Calculated properties

Task: estimate the r2SCAN+rVV10 with HSE06 band edges result for RbCl(110) (Fm-3m)/MoTe2(0001) (P6_3/mmc), coincidence cell 2.
Answer: valence band step from MoTe2 to RbCl -2.14 eV and conduction band step from MoTe2 to RbCl 2.95 eV